formula  space group  functional  remark  result
Y2Ba2S5  C2/m, monoclinic  r2SCAN  -  cell volume V (Z = 4) 1052 Å³
Ga3Al5Sb4As4  Cm, monoclinic  r2SCAN+D4  -  cell volume V 839.9 Å³; number of formula units Z 2; volume per atom 26.25 Å³
FeLiF4  P-1, triclinic  r2SCAN  -  cell volume V (Z = 3) 199.1 Å³
BeScB  P-62m, hexagonal  PBE  -  cell volume V (Z = 3) 102.0 Å³
CrMoAu10  C2/m  HISS  doubtful  cell volume V 421.9 Å³; number of atoms in the cell 24
Fe2MoO4 (molybdenum ferrite)  Imma, orthorhombic  r2SCAN+U  -  cell volume V (28 atoms) 326.5 Å³
ZrBrClI2  C2  r2SCAN+D3(BJ)  -  cell volume V (Z = 4) 718.1 Å³; volume per atom 35.90 Å³
NbWO4  Cmmm, orthorhombic  PET-MAD-S 1.6 (machine-learned potential)  -  cell volume V 136.3 Å³; number of formula units Z 2
Ru2CsAs2  I4/mmm, tetragonal  PBEsol  -  cell volume V 233.5 Å³; number of formula units Z 2; volume per atom 23.35 Å³
BiAsTe3  Cm  PET-OMat-S+D3(BJ) (machine-learned potential)  -  cell volume V 624.5 Å³; number of atoms in the cell 20
FeZr3Hf3Sb2  P-62m, hexagonal  r2SCAN+rVV10  -  cell volume V 186.1 Å³; number of formula units Z 1; volume per atom 20.67 Å³
Ga8P7As  R3m, rhombohedral  PBEsol  -  cell volume V (hexagonal axes) 979.8 Å³; number of formula units Z 3
AlIn2GaO6  R3  PBEsol  -  cell volume V (hexagonal axes) 325.8 Å³; number of atoms in the cell 30
InNi4Lu  F-43m, cubic  PBEsol  -  cell volume V (24 atoms) 327.1 Å³
GaHf3N2  Immm, orthorhombic  SOGGA  -  cell volume V 166.3 Å³; number of atoms in the cell 12
Zr2Te  P63/mmc  HSE06  -  cell volume V (Z = 2) 144.8 Å³
AlGa4In2P7  Imm2, orthorhombic  r2SCAN  -  cell volume V (28 atoms) 609.8 Å³
Mg5Mo2O8  I4/mmm  r2SCAN+U  -  cell volume V (30 atoms) 311.1 Å³; volume per atom 10.37 Å³
Mn2AlHf2N5  R3m  r2SCAN  -  cell volume V (hexagonal axes) 357.3 Å³; number of atoms in the cell 30
Al3GaFe4  P4/mmm, tetragonal  r2SCAN  -  cell volume V 102.2 Å³; number of formula units Z 1
Zr2Na2RbCsO6  Amm2, orthorhombic  PBE0-1/3+SOC  -  cell volume V 412.4 Å³; number of atoms in the cell 24; volume per atom 17.18 Å³
ScAuBr4  C2/m, monoclinic  LDA  -  cell volume V (Z = 2) 317.8 Å³; volume per atom 26.48 Å³
ScAlTeO6  P42nm  r2SCAN+rVV10  -  cell volume V (Z = 2) 191.2 Å³
CrNbO4 (chromium niobate)  P-421m, tetragonal  r2SCAN  -  cell volume V (12 atoms) 130.3 Å³
In12CoLa4  Im-3m, cubic  r2SCAN  -  cell volume V (Z = 2) 868.7 Å³
InGa2Al3N6  Cm  PET-MAD-S 1.6 (machine-learned potential)  -  cell volume V 276.7 Å³; number of formula units Z 2
AlTlCu2S4  I-42m, tetragonal  PBEsol  -  cell volume V (16 atoms) 316.6 Å³
Lu2NAs  P3m1  SevenNet-l3i5 (machine-learned potential)  doubtful: it relaxed to a cell whose proportions differ from the given one's by over 8%  cell volume V (4 atoms) 89.24 Å³; volume per atom 22.31 Å³
Na2W2O7 (sodium ditungstate)  Cmce, orthorhombic  PBE0  -  cell volume V (88 atoms) 1287 Å³
Al3RhIr2  Cmmm, orthorhombic  r2SCAN  -  cell volume V (Z = 2) 160.1 Å³
Nb3TiC2Sn2  P3m1, trigonal  LDA  -  cell volume V 120.6 Å³; number of atoms in the cell 8
SrC2  P42/mmc  r2SCAN  -  cell volume V 119.3 Å³; number of formula units Z 2